Computed values

antifluorite Li2Se (Fm-3m) (+2% biaxial strain in the (111) plane) was studied in MS2, where its energy relative to the unstrained cell equals 3.753 meV/atom and its mean in-plane stress, positive in tension equals 1.621 GPa. RbGa3 (I-4m2) was studied in r²SCAN with independent particles and r²SCAN's gap, at long wavelengths, where its long-wave birefringence by independent particles equals 0.698 and its long-wave refractive index by independent particles equals 5.17. An atomically thin sheet of tungsten telluride (WTe2) (Pmn21) (1 ML) was studied in PBE+D3(BJ), where its cleavage energy equals 0.57 J/m2. the Sc-Cu-Au compound Sc4CuAu3 (Im-3m) was studied in AM05, where its density of states within about 0.4 eV of the Fermi level equals 0.806 states/eV per atom. cesium rubidium yttrium fluoride (Cs2RbYF6) (Fm-3m) was studied in GGA-PBE, where its formation energy equals -3.31 eV/atom. Measurements on LiInTe2 (I-42d) find a density of 4.87 g/cm³ (tetragonal). chalcopyrite LiInTe2 (I-42d) was studied in r²SCAN+rVV10, where its density equals 4.79 g/cm³, its energy above competing phases equals -31 meV/atom and its cohesive energy equals 3.07 eV/atom. Within r²SCAN+rVV10, Ge2 Si2 Ti2 V1 Zr1 (Pmm2) (superlattice, 1/1 stacking) is found to have a density of states within about 0.4 eV of the Fermi level of 0.541 states/eV per atom. Cd2AsBr (P-4m2) was studied in r2SCAN meta-GGA, where its volume equals 31.0 Å³/atom.